Computed values

With r²SCAN, we obtain for Co1 Ni14 Ru1 [Amm2, No. 38] a Co-site Vzz of -1.95 ×10²¹ V/m², a ηQ(Co) of 0.68, a modulus of the cobalt nuclear quadrupole coupling e²Qq/h of 19.8 MHz and a maximum cobalt nuclear quadrupole resonance (NQR) frequency of 4.03 MHz.

Calculations on NbFeGe [Pnma] with r²SCAN yield a Ge-site Vzz of 1.55 ×10²¹ V/m², a ηQ(Ge) of 0.40, a modulus of the germanium nuclear quadrupole coupling e²Qq/h of 7.34 MHz and a maximum germanium nuclear quadrupole resonance (NQR) frequency of 1.21 MHz.

Calculations on Ra3ThS7 [Imm2] with r2SCAN+rVV10 yield a Th-site Vzz of -13.1 ×10²¹ V/m², a ηQ(Th) of 0.42, a modulus of the thorium nuclear quadrupole coupling e²Qq/h of 984 MHz and a maximum thorium nuclear quadrupole resonance (NQR) frequency of 286 MHz.

With r2SCAN+rVV10, we obtain for C5H3AgO3 [P21/c, No. 14] an Ag-site Vzz of -13.1 ×10²¹ V/m² and a ηQ(Ag) of 0.43.

Calculations on Mn1 N3 O6 Rb1 [R3, No. 146] with r2SCAN+U yield a Rb-site Vzz of -0.42 ×10²¹ V/m², a ηQ(Rb) of 0.00, a modulus of the rubidium nuclear quadrupole coupling e²Qq/h of 1.37 MHz, a maximum rubidium nuclear quadrupole resonance (NQR) frequency of 0.685 MHz, a Mn-site Vzz of -1.95 ×10²¹ V/m² and a ηQ(Mn) of 0.00.

With r²SCAN, we obtain for Ga8 In1 [I4/mmm, No. 139] an In-site Vzz of 2.47 ×10²¹ V/m², a ηQ(In) of 0.00, a modulus of the indium nuclear quadrupole coupling e²Qq/h of 46.1 MHz and a maximum indium nuclear quadrupole resonance (NQR) frequency of 7.69 MHz.

Calculations on Cs2 O6 Se2 Sr1 [R-3m, No. 166] with r²SCAN yield a Cs-site Vzz of 1.12 ×10²¹ V/m², a ηQ(Cs) of 0.00, a modulus of the cesium nuclear quadrupole coupling e²Qq/h of 0.093 MHz, a maximum cesium nuclear quadrupole resonance (NQR) frequency of 0.020 MHz, a Sr-site Vzz of -2.52 ×10²¹ V/m² and a ηQ(Sr) of 0.00.

With r²SCAN, we obtain for In1 La1 N1 Y2 [P4/mmm, No. 123] an In-site Vzz of 3.97 ×10²¹ V/m², a ηQ(In) of 0.00, a modulus of the indium nuclear quadrupole coupling e²Qq/h of 74.1 MHz, a maximum indium nuclear quadrupole resonance (NQR) frequency of 12.3 MHz, a N-site Vzz of -1.53 ×10²¹ V/m² and a ηQ(N) of 0.00.

Calculations on Co2 Fe1 Si1 [P4/mmm, No. 123] with r²SCAN yield a Si-site Vzz of -1.82 ×10²¹ V/m² and a ηQ(Si) of 0.00.

With r²SCAN, we obtain for Fe3 Mn1 S4 [P-43m, No. 215] a Mn-site Vzz of 2.00 ×10²¹ V/m², a ηQ(Mn) of 0.23, a modulus of the manganese nuclear quadrupole coupling e²Qq/h of 16.0 MHz, a maximum manganese nuclear quadrupole resonance (NQR) frequency of 4.74 MHz, a Fe-site Vzz of 9.73 ×10²¹ V/m² and a ηQ(Fe) of 0.22.

With r2SCAN+rVV10, we obtain for Ca2 Ge1 Te4 [Pnma, No. 62] a Ge-site Vzz of 0.64 ×10²¹ V/m², a ηQ(Ge) of 0.70, a modulus of the germanium nuclear quadrupole coupling e²Qq/h of 3.02 MHz and a maximum germanium nuclear quadrupole resonance (NQR) frequency of 0.483 MHz.

With r²SCAN, we obtain for MoRh5Pt2 [Pbam] a Mo-site Vzz of 3.54 ×10²¹ V/m², a ηQ(Mo) of 0.51, a modulus of the molybdenum nuclear quadrupole coupling e²Qq/h of 1.88 MHz and a maximum molybdenum nuclear quadrupole resonance (NQR) frequency of 0.540 MHz.

With r2SCAN+rVV10, we obtain for LuScO2I2 [C2/m] a Lu-site Vzz of 10.9 ×10²¹ V/m², a ηQ(Lu) of 0.36, a modulus of the lutetium nuclear quadrupole coupling e²Qq/h of 918 MHz, a maximum lutetium nuclear quadrupole resonance (NQR) frequency of 194 MHz, a Sc-site Vzz of 4.43 ×10²¹ V/m² and a ηQ(Sc) of 0.33.

Calculations on Er5 Ga3 [P63/mcm, No. 193] with r²SCAN yield a Ga-site Vzz of 6.74 ×10²¹ V/m², a ηQ(Ga) of 0.25, a modulus of the gallium nuclear quadrupole coupling e²Qq/h of 27.9 MHz and a maximum gallium nuclear quadrupole resonance (NQR) frequency of 14.1 MHz.

Calculations on Ag1 Sb1 Se3 Sn1 [P21/m, No. 11] with r2SCAN+rVV10 yield an Ag-site Vzz of -3.82 ×10²¹ V/m², a ηQ(Ag) of 0.64, a Sn-site Vzz of 8.06 ×10²¹ V/m², a ηQ(Sn) of 0.03, a Sb-site Vzz of -7.06 ×10²¹ V/m² and a ηQ(Sb) of 0.21.

With r²SCAN, we obtain for Ir1 Rh2 Y1 [R-3m, No. 166] a Rh-site Vzz of -3.30 ×10²¹ V/m².

Calculations on YSc2Se4 [P2/m] with r²SCAN yield an Y-site Vzz of -2.16 ×10²¹ V/m² and a ηQ(Y) of 0.17.

Calculations on ordered Zr0.5Ti0.5As [P-6m2, No. 187] with r²SCAN yield a Zr-site Vzz of -2.78 ×10²¹ V/m², a ηQ(Zr) of 0.00, a modulus of the zirconium nuclear quadrupole coupling e²Qq/h of 11.8 MHz, a maximum zirconium nuclear quadrupole resonance (NQR) frequency of 3.55 MHz, a Ti-site Vzz of -2.01 ×10²¹ V/m² and a ηQ(Ti) of 0.00.

Calculations on F5 Fr2 Mo1 [P4/mmm, No. 123] with r2SCAN+U yield a Fr-site Vzz of 13.5 ×10²¹ V/m², a ηQ(Fr) of 0.12, a Mo-site Vzz of 10.0 ×10²¹ V/m², a ηQ(Mo) of 0.00, a modulus of the molybdenum nuclear quadrupole coupling e²Qq/h of 5.34 MHz and a maximum molybdenum nuclear quadrupole resonance (NQR) frequency of 1.60 MHz.

Calculations on As1 Cr1 Te1 [Pca21, No. 29] with r²SCAN yield a Cr-site Vzz of -0.30 ×10²¹ V/m², a ηQ(Cr) of 0.49, a modulus of the chromium nuclear quadrupole coupling e²Qq/h of 1.07 MHz, a maximum chromium nuclear quadrupole resonance (NQR) frequency of 0.556 MHz, an As-site Vzz of 30.2 ×10²¹ V/m² and a ηQ(As) of 0.03.

Calculations on In2 Rh2 Zr1 [P-3m1, No. 164] with r²SCAN yield an In-site Vzz of -11.7 ×10²¹ V/m², a ηQ(In) of 0.00, a modulus of the indium nuclear quadrupole coupling e²Qq/h of 219 MHz and a maximum indium nuclear quadrupole resonance (NQR) frequency of 36.6 MHz.

With r²SCAN, we obtain for Co2 Cu1 La2 [Immm, No. 71] a La-site Vzz of 9.43 ×10²¹ V/m², a ηQ(La) of 0.53, a modulus of the lanthanum nuclear quadrupole coupling e²Qq/h of 47.0 MHz, a maximum lanthanum nuclear quadrupole resonance (NQR) frequency of 9.77 MHz, a Co-site Vzz of -4.39 ×10²¹ V/m² and a ηQ(Co) of 0.00.

Calculations on C8H10CoN4O6S2 [P-1, No. 2] with r2SCAN+rVV10 yield a Co-site Vzz of 8.91 ×10²¹ V/m², a ηQ(Co) of 0.78, a modulus of the cobalt nuclear quadrupole coupling e²Qq/h of 90.5 MHz, a maximum cobalt nuclear quadrupole resonance (NQR) frequency of 18.1 MHz, a S-site Vzz of 20.7 ×10²¹ V/m² and a ηQ(S) of 0.43.

Calculations on tavorite iron fluorosulfate [P-1, No. 2] with r2SCAN+U yield a S-site Vzz of -0.77 ×10²¹ V/m², a ηQ(S) of 0.88, a modulus of the sulfur nuclear quadrupole coupling e²Qq/h of 1.28 MHz, a maximum sulfur nuclear quadrupole resonance (NQR) frequency of 0.720 MHz, a F-site Vzz of 11.0 ×10²¹ V/m² and a ηQ(F) of 0.26.

Calculations on Ag3(PF6)Br2 [C2/m] with r²SCAN yield a P-site Vzz of -0.49 ×10²¹ V/m², a ηQ(P) of 0.28, a Br-site Vzz of 15.5 ×10²¹ V/m², a ηQ(Br) of 0.11, a modulus of the bromine nuclear quadrupole coupling e²Qq/h of 116 MHz and a maximum bromine nuclear quadrupole resonance (NQR) frequency of 58.0 MHz.

Calculations on BaRh3Si2 [P6/mmm] with r²SCAN yield a Si-site Vzz of -2.12 ×10²¹ V/m² and a ηQ(Si) of 0.00.

With r²SCAN, we obtain for Al1 Ca1 Mg14 [Amm2, No. 38] a Ca-site Vzz of 1.15 ×10²¹ V/m², a ηQ(Ca) of 0.77, a modulus of the calcium nuclear quadrupole coupling e²Qq/h of 1.13 MHz, a maximum calcium nuclear quadrupole resonance (NQR) frequency of 0.227 MHz, an Al-site Vzz of -1.91 ×10²¹ V/m² and a ηQ(Al) of 0.00.

Calculations on Y2NiRhB2N2 [P-4m2] with r²SCAN yield an Y-site Vzz of -6.47 ×10²¹ V/m², a ηQ(Y) of 0.12, a Ni-site Vzz of 5.08 ×10²¹ V/m², a ηQ(Ni) of 0.00, a modulus of the nickel nuclear quadrupole coupling e²Qq/h of 19.9 MHz and a maximum nickel nuclear quadrupole resonance (NQR) frequency of 9.94 MHz.

Calculations on LiScPu2S4 [P2/m] with r²SCAN yield a Li-site Vzz of 0.02 ×10²¹ V/m², a Sc-site Vzz of -0.87 ×10²¹ V/m², a ηQ(Sc) of 0.28, a modulus of the scandium nuclear quadrupole coupling e²Qq/h of 4.61 MHz and a maximum scandium nuclear quadrupole resonance (NQR) frequency of 0.981 MHz.

Calculations on Na1 Ta2 Te4 [C2/m, No. 12] with r2SCAN+rVV10 yield a Na-site Vzz of -0.46 ×10²¹ V/m², a ηQ(Na) of 0.33, a modulus of the sodium nuclear quadrupole coupling e²Qq/h of 1.16 MHz, a maximum sodium nuclear quadrupole resonance (NQR) frequency of 0.589 MHz, a Ta-site Vzz of 11.4 ×10²¹ V/m² and a ηQ(Ta) of 0.63.

With r²SCAN, we obtain for Ag6 Ba2 Ga1 Zn1 [R-3m, No. 166] a Zn-site Vzz of -5.38 ×10²¹ V/m², a ηQ(Zn) of 0.00, a modulus of the zinc nuclear quadrupole coupling e²Qq/h of 15.9 MHz, a maximum zinc nuclear quadrupole resonance (NQR) frequency of 4.76 MHz, a Ga-site Vzz of 4.15 ×10²¹ V/m² and a ηQ(Ga) of 0.00.

With r2SCAN+U, we obtain for MgNpO4 [Cmmm] a Mg-site Vzz of -1.72 ×10²¹ V/m², a ηQ(Mg) of 0.75, a modulus of the magnesium nuclear quadrupole coupling e²Qq/h of 8.27 MHz and a maximum magnesium nuclear quadrupole resonance (NQR) frequency of 2.28 MHz.